Computed values

compound & space group & functional & result \\
\hline
BiMoO$_{4}$Cl & Pca2$_{1}$, orthorhombic & r2SCAN+D4 & shear modulus 23 GPa; E-modulus 54 GPa \\
Fe$_{6}$Ge$_{2}$Si & P$\bar{6}$2m, hexagonal & r2SCAN meta-GGA & shear modulus 67.7 GPa; E-modulus 180 GPa; ν 0.33; mass per unit volume 7.72 g/cm^3; bulk modulus under hydrostatic loading 172 GPa; universal anisotropy 0.43 \\